DFT results

Q: What does r2SCAN give for SnFeMn2 in No. 44 (remark: metallic, and in good metals electrons carry most of the heat)?
A: The Pugh ratio (K/G) is 2.08, the longitudinal acoustic velocity is 4.45 km/s, the transverse sound velocity is 2.41 km/s, the average sound speed v_avg is 2.69 km/s, the θ_D is 322 K and the glass limit of κ_lat is 0.83 W/(m·K).

Q: What does r2SCAN give for AuCa2P in No. 11?
A: The Pugh ratio (K/G) is 1.77, the longitudinal acoustic velocity is 4.31 km/s, the transverse sound velocity is 2.44 km/s, the average sound speed v_avg is 2.72 km/s, the θ_D is 282 K and the glass limit of κ_lat is 0.62 W/(m·K).

Q: What does r2SCAN give for Be3K4O5 in No. 15?
A: The Pugh ratio (K/G) is 1.90, the longitudinal acoustic velocity is 5.97 km/s, the transverse sound velocity is 3.32 km/s, the average sound speed v_avg is 3.70 km/s, the θ_D is 450 K and the glass limit of κ_lat is 1.2 W/(m·K).

Q: What does r2SCAN+rVV10 give for BiCaRbBr6 in No. 149?
A: The Pugh ratio (K/G) is 3.00, the longitudinal acoustic velocity is 2.26 km/s, the transverse sound velocity is 1.09 km/s, the average sound speed v_avg is 1.22 km/s, the θ_D is 108 K and the glass limit of κ_lat is 0.22 W/(m·K).

Q: What does r2SCAN give for Zn2CaF6 in No. 162?
A: The Pugh ratio (K/G) is 2.66, the longitudinal acoustic velocity is 5.58 km/s, the transverse sound velocity is 2.79 km/s, the average sound speed v_avg is 3.13 km/s, the θ_D is 397 K and the glass limit of κ_lat is 1.1 W/(m·K).

Task: estimate the r2SCAN+rVV10 result for KLaSiS4 in P21.
Answer: Pugh ratio (K/G) 1.72, longitudinal acoustic velocity 3.76 km/s, transverse sound velocity 2.15 km/s, average sound speed v_avg 2.39 km/s, θ_D 242 K and glass limit of κ_lat 0.52 W/(m·K)

Task: estimate the r2SCAN+rVV10 result for GaBa3Sb in No. 12 (remark: metallic, and in good metals electrons carry most of the heat).
Answer: Pugh ratio (K/G) 2.12, longitudinal acoustic velocity 2.69 km/s, transverse sound velocity 1.45 km/s, average sound speed v_avg 1.62 km/s, θ_D 140 K and glass limit of κ_lat 0.26 W/(m·K)

Q: What does r2SCAN give for RuMoNb in No. 129 (remark: metallic, and in good metals electrons carry most of the heat)?
A: The Pugh ratio (K/G) is 2.56, the longitudinal acoustic velocity is 5.99 km/s, the transverse sound velocity is 3.04 km/s, the average sound speed v_avg is 3.41 km/s, the θ_D is 403 K and the glass limit of κ_lat is 1.1 W/(m·K).

Q: What does r2SCAN give for Ta6PtAl in Pm-3 (remark: metallic, and in good metals electrons carry most of the heat)?
A: The Pugh ratio (K/G) is 2.03, the longitudinal acoustic velocity is 4.77 km/s, the transverse sound velocity is 2.60 km/s, the average sound speed v_avg is 2.90 km/s, the θ_D is 334 K and the glass limit of κ_lat is 0.83 W/(m·K).

Q: What does r2SCAN+rVV10 give for C4H14N2O7S2Zn in P-1?
A: The Pugh ratio (K/G) is 1.98, the longitudinal acoustic velocity is 4.35 km/s, the transverse sound velocity is 2.39 km/s, the average sound speed v_avg is 2.66 km/s, the θ_D is 387 K and the glass limit of κ_lat is 1.2 W/(m·K).

Task: estimate the r2SCAN result for RbGaCr2O8 in C2/m.
Answer: Pugh ratio (K/G) 1.54, longitudinal acoustic velocity 4.14 km/s, transverse sound velocity 2.44 km/s, average sound speed v_avg 2.70 km/s, θ_D 322 K and glass limit of κ_lat 0.80 W/(m·K)

Q: What does r2SCAN give for Sc2InS4 in Fd-3m (remark: metallic, and in good metals electrons carry most of the heat)?
A: The Pugh ratio (K/G) is 2.82, the longitudinal acoustic velocity is 4.95 km/s, the transverse sound velocity is 2.43 km/s, the average sound speed v_avg is 2.73 km/s, the θ_D is 287 K and the glass limit of κ_lat is 0.68 W/(m·K).

Q: What does r2SCAN give for RhNi4Zr in No. 216 (remark: metallic, and in good metals electrons carry most of the heat)?
A: The Pugh ratio (K/G) is 2.01, the longitudinal acoustic velocity is 6.08 km/s, the transverse sound velocity is 3.32 km/s, the average sound speed v_avg is 3.70 km/s, the θ_D is 474 K and the glass limit of κ_lat is 1.3 W/(m·K).

Task: estimate the r2SCAN result for MnW4Ta5 in No. 123 (remark: metallic, and in good metals electrons carry most of the heat).
Answer: Pugh ratio (K/G) 2.87, longitudinal acoustic velocity 4.67 km/s, transverse sound velocity 2.28 km/s, average sound speed v_avg 2.56 km/s, θ_D 300 K and glass limit of κ_lat 0.80 W/(m·K)

Q: What does r2SCAN give for Au2Ir3La6 in No. 12 (remark: metallic, and in good metals electrons carry most of the heat)?
A: The Pugh ratio (K/G) is 2.26, the longitudinal acoustic velocity is 2.99 km/s, the transverse sound velocity is 1.58 km/s, the average sound speed v_avg is 1.76 km/s, the θ_D is 168 K and the glass limit of κ_lat is 0.35 W/(m·K).

Q: What does r2SCAN+rVV10 give for C10H9ClN4S in No. 2?
A: The Pugh ratio (K/G) is 2.81, the longitudinal acoustic velocity is 3.29 km/s, the transverse sound velocity is 1.62 km/s, the average sound speed v_avg is 1.82 km/s, the θ_D is 244 K and the glass limit of κ_lat is 0.74 W/(m·K).

Task: estimate the r2SCAN+rVV10 result for Hg2Cs3Cl2F5 in No. 139.
Answer: Pugh ratio (K/G) 3.35, longitudinal acoustic velocity 2.85 km/s, transverse sound velocity 1.32 km/s, average sound speed v_avg 1.48 km/s, θ_D 155 K and glass limit of κ_lat 0.38 W/(m·K)

Q: What does r2SCAN give for CaRh2GaP in I4mm (remark: metallic, and in good metals electrons carry most of the heat)?
A: The Pugh ratio (K/G) is 1.68, the longitudinal acoustic velocity is 5.57 km/s, the transverse sound velocity is 3.21 km/s, the average sound speed v_avg is 3.56 km/s, the θ_D is 413 K and the glass limit of κ_lat is 1.0 W/(m·K).

Task: estimate the r2SCAN result for PdRhRuTa in No. 47 (remark: metallic, and in good metals electrons carry most of the heat).
Answer: Pugh ratio (K/G) 1.87, longitudinal acoustic velocity 5.80 km/s, transverse sound velocity 3.24 km/s, average sound speed v_avg 3.61 km/s, θ_D 439 K and glass limit of κ_lat 1.1 W/(m·K)

Task: estimate the r2SCAN result for ordered ZnSe0.8S0.2 in No. 160.
Answer: Pugh ratio (K/G) 2.18, longitudinal acoustic velocity 4.63 km/s, transverse sound velocity 2.47 km/s, average sound speed v_avg 2.76 km/s, θ_D 293 K and glass limit of κ_lat 0.68 W/(m·K)

Task: estimate the r2SCAN result for Pt4MgScSi2 in No. 38 (remark: metallic, and in good metals electrons carry most of the heat).
Answer: Pugh ratio (K/G) 2.68, longitudinal acoustic velocity 4.66 km/s, transverse sound velocity 2.33 km/s, average sound speed v_avg 2.61 km/s, θ_D 310 K and glass limit of κ_lat 0.83 W/(m·K)

Q: What does r2SCAN give for Dy3CuSnSe7 in P63?
A: The Pugh ratio (K/G) is 2.21, the longitudinal acoustic velocity is 3.58 km/s, the transverse sound velocity is 1.90 km/s, the average sound speed v_avg is 2.12 km/s, the θ_D is 218 K and the glass limit of κ_lat is 0.49 W/(m·K).

Task: estimate the r2SCAN result for Nb3CoB7 in Cmcm (remark: metallic, and in good metals electrons carry most of the heat).
Answer: Pugh ratio (K/G) 1.49, longitudinal acoustic velocity 8.92 km/s, transverse sound velocity 5.31 km/s, average sound speed v_avg 5.88 km/s, θ_D 840 K and glass limit of κ_lat 2.5 W/(m·K)

Q: What does r2SCAN+rVV10 give for InScZnTe3 in No. 63?
A: The Pugh ratio (K/G) is 2.07, the longitudinal acoustic velocity is 2.91 km/s, the transverse sound velocity is 1.58 km/s, the average sound speed v_avg is 1.76 km/s, the θ_D is 171 K and the glass limit of κ_lat is 0.36 W/(m·K).